Calculated properties

HSE06 + SOC predicts that rock-salt ScN (Fm-3m) has an equilibrium electron-hole pair density of the undoped crystal at 600 K of 8.1e+15 per cm³ and an equilibrium electron-hole pair density of the undoped crystal at 900 K of 2.9e+17 per cm³.
r2SCAN + SOC gives Nb2Rh2GaSb (I-42d, tetragonal) (remark: The undoped crystal's own electrons and holes change the coefficient by 10 μV/K or more up to 10¹⁸ per cm³ at 600 K and up to 10¹⁹ at 900 K, and the second set's often at heavier doping and lower temperature too. Those values, of which some even have their sign reversed, hang on the gap, and on giving electrons and holes the same relaxation time. HSE06 gives these bands a gap of 0.91 eV) an equilibrium electron-hole pair density of the undoped crystal at room temperature of 5.7e+14 per cm³, an equilibrium electron-hole pair density of the undoped crystal at 600 K of 3.3e+17 per cm³ and an equilibrium electron-hole pair density of the undoped crystal at 900 K of 4.4e+18 per cm³.